Cu5InTe4 (P1) by DFT (r2SCAN) => volume of the conventional unit cell (10 atoms) 237.1 Å³
Hf4ZrNi5 (P4/mmm) by DFT (r2SCAN) => cell volume V 158.1 Å³, number of atoms in the cell 10
Li3Ga7 (R-3m) by DFT (r2SCAN) => unit cell volume (hexagonal axes, Z = 6) 1052 Å³
Ti5AgZn4 (P4/mmm) by DFT (r2SCAN) => volume of the conventional unit cell 157.1 Å³, number of atoms in the cell 10
MgIr4Zn3 (P4/mmm) by DFT (r2SCAN) => unit cell volume 110.3 Å³, number of formula units Z 1
Ni2CuTeS5 (Cm) by HSE06+D3(BJ) => unit cell volume (18 atoms) 282.1 Å³
InSc3O6 (Cm) by DFT (PBEsol) => volume of the unit cell (20 atoms) 243.7 Å³
Cd5S4Se (I-4m2) by PET-OMat-S (machine-learned potential) => cell volume 537.4 Å³, number of formula units Z 2
AgAuC2N2S2 (Pmn21) by DFT (PBEsol) => unit cell volume (Z = 2) 318.0 Å³, volume per atom 19.88 Å³
TiPdSi2 (Pmc21) by DFT (PBE) => cell volume V (16 atoms) 238.6 Å³
SrNbO3 (R-3c) by SevenNet-0 (machine-learned potential) => unit cell volume (hexagonal axes) 407.4 Å³, number of atoms in the cell 30
Ti2Mo3 (C2/m) by MACE-MPA-0 (machine-learned potential) => volume of the conventional unit cell 158.5 Å³, number of atoms in the cell 10
Ba2PbS3 (P-3m1) by hybrid DFT (HSE06) => conventional cell volume 184.0 Å³, number of atoms in the cell 6
Ca4Zr3O10 (I4/mmm) by DFT (r2SCAN) => unit cell volume 478.4 Å³, number of atoms in the cell 34
Ag7Al3 (Pmm2) by DFT (PBEsol) => unit cell volume (Z = 1) 163.8 Å³, volume per atom 16.38 Å³
FeCrTeO6 (P-421m) by r²SCAN+U => cell volume V (18 atoms) 191.2 Å³
hexagonal HgO by MACE-MPA-0+D3(BJ) (machine-learned potential) => cell volume 101.1 Å³, number of atoms in the cell 6, volume per atom 16.84 Å³
InAl6Sb3As4 (C2/m) by MACE-MPA-0 (machine-learned potential) => cell volume 599.5 Å³, number of atoms in the cell 28
Ag4Sn (I4/m) by r²SCAN+rVV10 => unit-cell volume 181.0 Å³, number of formula units Z 2
Ba2Ge2Bi (C2/m) by DFT (r2SCAN) => unit-cell volume (Z = 4) 706.8 Å³
B2 NiAl by DFT (PBE) => unit cell volume 24.20 Å³, number of formula units Z 1, volume per atom 12.10 Å³
Ge by GFN1-xTB (tight binding) => cell volume V (8 atoms) 195.0 Å³, volume per atom 24.38 Å³
In4Hf2WO12 (P1) by PET-MAD-S 1.6 (machine-learned potential) => unit cell volume (19 atoms) 228.8 Å³, volume per atom 12.04 Å³
In2AsP (P-4m2) by rSCAN => volume of the conventional unit cell 107.7 Å³, number of atoms in the cell 4